First-principles data

With r2SCAN meta-GGA, we obtain for SnIn2ZnO6 (P-6m2) a volume of the unit cell (Z = 1) of 127.5 Å³.
With DFT-LDA, we obtain for zinc-blende GaSb (F-43m) a volume of the unit cell (8 atoms) of 221.0 Å³ and a volume per atom of 27.62 Å³.
With r2SCAN meta-GGA, we obtain for Ni9Nb4Ti2 (Cm) a volume of the unit cell of 393.6 Å³ and a number of formula units Z of 2.
With DFT-LDA, we obtain for Sn2SSe (Amm2) a volume of the unit cell of 193.6 Å³, a number of atoms in the cell of 8 and a volume per atom of 24.20 Å³.
With r2SCAN meta-GGA, we obtain for BaSrYSbO6 (I-4) a volume of the unit cell (20 atoms) of 291.3 Å³.
With r2SCAN meta-GGA, we obtain for CoBi2O6 (P-31m) a volume of the unit cell of 113.0 Å³ and a number of atoms in the cell of 9.
Calculations on CuPd2Ca2 (Immm) with GGA-PBEsol yield a volume of the unit cell (Z = 2) of 200.4 Å³.
Calculations on Ge3SSeTe (Imm2) with HSE06 hybrid DFT yield a volume of the unit cell of 286.8 Å³, a number of formula units Z of 2 and a volume per atom of 23.90 Å³.
Calculations on Al2ScSr3O8 (C2/c) with r2SCAN meta-GGA yield a volume of the unit cell (Z = 4) of 771.1 Å³.
With r²SCAN+rVV10, we obtain for CsCuZnSe2 (Cmme) a volume of the unit cell of 534.4 Å³ and a number of formula units Z of 4.
With GFN1-xTB (tight binding), we obtain for WMoS2Se2 (P-6m2) (remark: doubtful: it relaxed to a cell whose proportions differ from the given one's by over 8%) a volume of the unit cell of 109.1 Å³, a number of formula units Z of 1 and a volume per atom of 18.18 Å³.
Calculations on Mo2SiO5 (R-3) with r2SCAN meta-GGA yield a volume of the unit cell (hexagonal axes) of 1137 Å³, a number of atoms in the cell of 96 and a volume per atom of 11.84 Å³.
Calculations on BaRh2Al3 (Cmcm) with r2SCAN meta-GGA yield a volume of the unit cell (24 atoms) of 471.4 Å³.
Calculations on Na2YInI6 (R3) with r²SCAN+rVV10+SOC yield a volume of the unit cell (hexagonal axes, Z = 3) of 1196 Å³.
Calculations on NiAs-type TiSe with BEEF-vdW yield a volume of the unit cell of 69.61 Å³, a number of atoms in the cell of 4 and a volume per atom of 17.40 Å³.
Calculations on ZnCuRbS2 (Cmme) with PET-MAD-S 1.6 (machine-learned potential) yield a volume of the unit cell (20 atoms) of 464.4 Å³.
Calculations on Hf5ScP6 (C2/m) with r2SCAN meta-GGA yield a volume of the unit cell (24 atoms) of 430.6 Å³.
With r2SCAN meta-GGA, we obtain for Zr2CS (R-3m) a volume of the unit cell (hexagonal axes) of 187.8 Å³, a number of formula units Z of 3 and a volume per atom of 15.65 Å³.
Calculations on K2AgAs (Cmcm) with HSE06 hybrid DFT yield a volume of the unit cell of 488.0 Å³ and a number of formula units Z of 4.
Calculations on Rb4ICl7 (Amm2) with r2SCAN meta-GGA yield a volume of the unit cell (24 atoms) of 911.0 Å³.
With r²SCAN+rVV10, we obtain for PdGeSb2S6 (P-1) a volume of the unit cell (80 atoms) of 1966 Å³.
With r2SCAN meta-GGA, we obtain for Ga3CuY3Si2 (P-62m) a volume of the unit cell (9 atoms) of 171.5 Å³.
Calculations on GaPt2Sc (P63/mmc) with GGA-PBEsol yield a volume of the unit cell (Z = 2) of 134.2 Å³.
With r2SCAN meta-GGA, we obtain for Ac2O3 (P-3m1) a volume of the unit cell (Z = 1) of 91.71 Å³.